Calculated properties

When Cs2InSbI6 (space group Fm-3m) is calculated with r2SCAN, the volume of the conventional unit cell is 1916 Å³, the number of formula units Z is 4 and the volume per atom is 47.89 Å³.
When BiOF (bismuth oxyfluoride) (space group Pnma) is calculated with r²SCAN+D4, the cell volume V (12 atoms) is 191.0 Å³.
We ran r2SCAN on Mg2(AsO4)F (space group Cc) and found that its unit cell volume (64 atoms) is 745.6 Å³.
We ran PBEsol on Zr3TaN (space group Pm-3m) and found that its unit cell volume is 88.06 Å³ and its number of formula units Z is 1.
We ran PBEsol on CaTi2In3Ga (space group Fmm2) and found that its unit cell volume is 572.1 Å³ and its number of atoms in the cell is 28.
We ran PET-MAD-S 1.6 (machine-learned potential) on Pt2Ga3 (space group P-3m1) and found that its unit cell volume (Z = 1) is 81.95 Å³.
We ran PBE on Nb3Co8Al (space group C2/m) and found that its cell volume is 295.1 Å³, its number of formula units Z is 2 and its volume per atom is 12.30 Å³.
We ran HISS on PdPtZn10 (space group C2/m) and found that its unit cell volume (24 atoms) is 340.9 Å³.
We ran r2SCAN on Nb2BS (space group P63/mmc) and found that its unit-cell volume is 113.7 Å³ and its number of formula units Z is 2.
We ran LDA on Sr6CTeCl6 (space group P4/mmm) and found that its cell volume V is 408.4 Å³ and its number of formula units Z is 1.
We ran r²SCAN+rVV10 on Ni2SeBr2 (space group P-3m1) and found that its unit-cell volume (5 atoms) is 101.2 Å³ and its volume per atom is 20.25 Å³.
When KSbO3 (potassium metaantimonate) (space group R-3) is calculated with r2SCAN, the cell volume (hexagonal axes) is 461.8 Å³ and the number of atoms in the cell is 30.
When SrYNaSe3 (space group Cmcm) is calculated with PBEsol, the cell volume (24 atoms) is 619.4 Å³ and the volume per atom is 25.81 Å³.
When LuCuNI (space group P3m1) is calculated with PET-OMat-S (machine-learned potential), the volume of the conventional unit cell is 80.60 Å³, the number of atoms in the cell is 4 and the volume per atom is 20.15 Å³.
When TaW2Ru (space group Fm-3m) is calculated with WC, the cell volume is 250.2 Å³, the number of atoms in the cell is 16 and the volume per atom is 15.63 Å³.
When VNiSi (space group Pnma) is calculated with r2SCAN, the volume of the unit cell (12 atoms) is 146.3 Å³.